Computed values

[DFT (PBEsol)] MgO₆TeTi (#149): volume of the conventional unit cell (9 atoms) = 101.0 Å³, volume per atom = 11.23 Å³
[DFT (PBEsol)] Cd2Zn3S2Se3 (Imm2): volume of the conventional unit cell = 463.2 Å³, number of formula units Z = 2
[PET-OMat-S+D3(BJ) (machine-learned potential)] In₂Se₆Zn₃ (#146): volume of the conventional unit cell (hexagonal axes, Z = 3) = 833.8 Å³
[r2SCAN meta-GGA] AuCoSe₄ (#10): volume of the conventional unit cell = 125.3 Å³, number of formula units Z = 1, volume per atom = 20.88 Å³